* tetragonal Fe2BeB2 [P4/mbm, no. 127]: GGA-PBE cell volume V (Z = 2) 77.90 Å³, volume per atom 7.790 Å³
* monoclinic Ti2W [P21/m, no. 11]: r²SCAN unit-cell volume (24 atoms) 396.0 Å³
* mullite-type Bi2Al4O9: PET-OMat-S+D3(BJ) (machine-learned potential) volume of the unit cell 358.5 Å³, number of formula units Z 2, volume per atom 11.95 Å³
* cubic BaHg4F12 [Im-3m, no. 229]: r²SCAN cell volume V 675.2 Å³, number of atoms in the cell 34